Calculated properties

compound	symmetry	theory	result
Br1 La2 Tc2	P6<sub>3</sub>/mmc, no. 194	r2SCAN+rVV10	quadrupole coupling size (Tc) 11.1 MHz; highest NQR line (Tc) 1.86 MHz; field gradient Vzz (Br) 2.29 ×10²¹ V/m²; field gradient's asymmetry (Br) 0.00; quadrupole coupling size (Br) 17.1 MHz; highest NQR line (Br) 8.55 MHz
Zr3Cu3O	Fd-3m	r2SCAN	quadrupole coupling size (O) 1.12 MHz; highest NQR line (O) 0.336 MHz
Au1 N2 Sb1 Ti4	P-6m2, no. 187	r2SCAN	quadrupole coupling size (N) 0.169 MHz; highest NQR line (N) 0.126 MHz
Ag2 Ni1 O2 Se2 Sr2	I4/mmm, no. 139	r2SCAN	quadrupole coupling size (O) 4.98 MHz; highest NQR line (O) 1.47 MHz; field gradient Vzz (Se) 16.8 ×10²¹ V/m²; field gradient's asymmetry (Se) 0.00
fresnoite (Ba<sub>2</sub>TiSi<sub>2</sub>O<sub>8</sub>)	-	r2SCAN	quadrupole coupling size (Ti) 8.04 MHz; highest NQR line (Ti) 1.72 MHz; field gradient Vzz (Si) 2.99 ×10²¹ V/m²; field gradient's asymmetry (Si) 0.99
Cl6 Cr1 In1 Rb1	C2, no. 5	r2SCAN+U+rVV10	quadrupole coupling size (In) 75.0 MHz; highest NQR line (In) 11.8 MHz; field gradient Vzz (Cr) -7.42 ×10²¹ V/m²; field gradient's asymmetry (Cr) 0.04; quadrupole coupling size (Cr) 26.9 MHz; highest NQR line (Cr) 13.5 MHz
C20H14ClN	P-1	r2SCAN+rVV10	quadrupole coupling size (Cl) 67.3 MHz; highest NQR line (Cl) 33.7 MHz
In1 O6 Ta1 Zr1	P-31c, no. 163	r2SCAN	quadrupole coupling size (Zr) 32.7 MHz; highest NQR line (Zr) 9.82 MHz; field gradient Vzz (Ta) 13.8 ×10²¹ V/m²; field gradient's asymmetry (Ta) 0.00; quadrupole coupling size (Ta) 1060 MHz; highest NQR line (Ta) 227 MHz
Co2 Ga2 Sr1	I4/mmm, no. 139	r2SCAN	quadrupole coupling size (Co) 16.9 MHz; highest NQR line (Co) 3.61 MHz; field gradient Vzz (Ga) 7.58 ×10²¹ V/m²; field gradient's asymmetry (Ga) 0.00; quadrupole coupling size (Ga) 31.3 MHz; highest NQR line (Ga) 15.7 MHz
Al3 Ge1 Pu2	R-3m, no. 166	r2SCAN	quadrupole coupling size (Ge) 26.1 MHz; highest NQR line (Ge) 4.34 MHz
Ca2 Er1 O6 Ru1	P2<sub>1</sub>/c, no. 14	r2SCAN	quadrupole coupling size (Ru) 13.7 MHz; highest NQR line (Ru) 3.76 MHz
Cl4 I2 Mn1 Rb2	I4/mmm, no. 139	r2SCAN+U+rVV10	quadrupole coupling size (Mn) 25.3 MHz; highest NQR line (Mn) 7.60 MHz; field gradient Vzz (I) 78.7 ×10²¹ V/m²; field gradient's asymmetry (I) 0.00; quadrupole coupling size (I) 1309 MHz; highest NQR line (I) 393 MHz